{"formula": "Ag2TiNbS4", "sg": "P3", "xc": "r2SCAN+rVV10", "E_compound − E_competing phases [meV atom⁻¹]": 17, "total DOS at the Fermi energy [per eV per atom]": 0.28}
{"formula": "Ca6PoSe5", "sg": "C2/m", "xc": "HSE06 hybrid DFT", "calculated energy band gap [eV]": 2.62}
{"formula": "Mn3Cr4CmO12", "sg": "Im-3", "xc": "r2SCAN+U", "Mn–O nearest-neighbor distance [Å]": 1.93, "Cr–O nearest-neighbor distance [Å]": 1.98, "Cm–O nearest-neighbor distance [Å]": 2.62}
{"formula": "Pt2Si(101) (I4/mmm) grown on AlNbO4(001) (C2/m), fit 2", "xc": "r2SCAN+rVV10", "remark": "this method failed a lab check: work of separation", "interfacial work of separation [J/m²]": 0.612}
{"formula": "LaPt3Ge", "sg": "I4mm", "xc": "r2SCAN meta-GGA", "CIELAB lightness": 78, "CIE a*": -6, "CIELAB b*": 6, "chroma C*": 8}
{"formula": "Y2CoZn", "sg": "Amm2", "xc": "r2SCAN meta-GGA", "orbital-resolved DOS at EF for Y 4d (eV⁻¹ per Y atom)": 0.78, "orbital-resolved DOS at EF for Co 3d (eV⁻¹ per Co atom)": 0.44, "orbital-resolved DOS at EF for Zn 3d (eV⁻¹ per Zn atom)": 0.010}
{"formula": "CI4", "sg": "Cmc21", "xc": "MS2", "calculated direct gap Eg,dir [eV]": 2.009}
{"formula": "K3Cu3As2", "sg": "R-3m", "xc": "r2SCAN + spin-orbit coupling", "remark": "The undoped crystal's own electrons and holes change the coefficient by 10 μV/K or more up to 10¹⁸ per cm³ at 900 K, and the second set's often at heavier doping and lower temperature too. Those values hang on the gap, and on giving electrons and holes the same relaxation time. r2SCAN usually makes a gap too narrow. HSE06 gives these bands a gap of 2.04 eV", "ratio of electrical conductivity to relaxation time at 900 K without doping [×10¹⁸ per Ω m s]": 0.0028}
{"formula": "Ba2CaPt7Al2", "sg": "R-3m", "xc": "r2SCAN meta-GGA", "imaginary part of the interband dielectric function at 0.5 eV": 72, "imaginary part of the interband dielectric function at 0.75 eV": 49, "imaginary part of the interband dielectric function at 1 eV": 36, "imaginary part of the interband dielectric function at 1.25 eV": 34, "imaginary part of the interband dielectric function at 1.5 eV": 28, "imaginary part of the interband dielectric function at 2 eV": 17}
{"formula": "SrCa4La", "sg": "P4/mmm", "xc": "r2SCAN meta-GGA", "daylight transmittance of a 10 nm film [%]": 54, "hyperbolic bandwidth [eV]": 0.00, "avg. Im ε_inter for λ from 800 to 2500 nm": 33}
{"formula": "InZn2", "sg": "R-3m", "xc": "r2SCAN+SOC", "average volume per atom [Å³/atom]": 20.5}
{"formula": "NaAl3", "sg": "R-3m", "xc": "r2SCAN meta-GGA", "crystallographic density Dx [g/cm^3]": 2.14, "cohesive energy Ec [eV per atom]": 2.92, "total DOS at the Fermi energy [per eV per atom]": 0.354}